monoclinic ferric orthophosphate (111̄) | r2SCAN+U | surface energy 0.59 J/m²